At the DFT (r2SCAN) level, Au5Zn4Sn [P4/mmm] shows an enthalpy of formation of -0.1 eV atom⁻¹.

At the DFT (r2SCAN) level, MoPdPt4 [C2/m] shows an enthalpy of formation of -0.2 eV atom⁻¹.

At the DFT (PBEsol) level, LuYTl6 [P4/mmm] shows an enthalpy of formation of -0.3 eV atom⁻¹.

At the RPBE level, orthorhombic TiPd martensite shows an enthalpy of formation of -0.5 eV atom⁻¹.

At the hybrid DFT (HSE06) level, MoAl5 [R32] shows an enthalpy of formation of -0.3 eV atom⁻¹.

According to DFT (LDA), C5H5I3GaN [P21/c] (remark: doubtful: it includes the strain energy of another functional's geometry) has an enthalpy of formation of -0.3 eV atom⁻¹.

At the PET-OMat-S (machine-learned potential) level, Nb4SeS11 [Pm] (remark: doubtful: it includes the strain energy of another functional's geometry) shows an enthalpy of formation of -0.7 eV atom⁻¹.

At the r2SCAN+rVV10 level, C14H12O10Pb2S2 [P21/c] shows an enthalpy of formation of -0.6 eV atom⁻¹.

At the DFT (r2SCAN) level, SrZn3Al4 [P4/mmm] shows an enthalpy of formation of -0.2 eV atom⁻¹.

At the r2SCAN+rVV10 level, CsAuTe [Cmcm] shows an enthalpy of formation of -0.8 eV atom⁻¹.

At the PET-MAD-S 1.6 (machine-learned potential) level, CsKAgF5 [Pmmm] (1 + 1 superlattice) shows an enthalpy of formation of -2.2 eV atom⁻¹.

According to SevenNet-0 (machine-learned potential), Fe6BSiGe [P-6] has an enthalpy of formation of -0.3 eV atom⁻¹.

At the DFT (r2SCAN) level, K2Pa2O5F2 [I4/mmm] shows an enthalpy of formation of -3.5 eV atom⁻¹.

At the DFT (r2SCAN) level, AgCr2BiF8 [I422] shows an enthalpy of formation of -2.4 eV atom⁻¹.

At the rVV10 level, MnTaSe3 [P21/m] shows an enthalpy of formation of -0.6 eV atom⁻¹.

At the DFT (PBEsol) level, Y6CSe5 [C2/m] shows an enthalpy of formation of -1.7 eV atom⁻¹.